First-principles data

Within r²SCAN, BiU2N2 (No. 139) is found to have a magnetic moment of 0.6 μ_B/atom.
Within r²SCAN, CaHf3N4 (No. 166) is found to have a magnetic moment of 0.0 μ_B/atom.
Within r²SCAN, FePt8 (I4/mmm) is found to have a magnetic moment of 0.7 μ_B/atom.
Within r²SCAN, VCo (No. 221) (+3% uniaxial strain along [111]) is found to have a magnetic moment of 1.0 μ_B/atom.